Calculated properties

## barite-type barium selenate
r2SCAN results
total magnetic moment per atom: 0.00 μB/atom

## orthorhombic tantalum dioxide [Pbca], at T = 300 K
r2SCAN results
lattice thermal conductivity (κl) along [100]: 10 W/m·K
LTC along the b-axis: 10 W/m·K
κph ∥ c: 11 W/m·K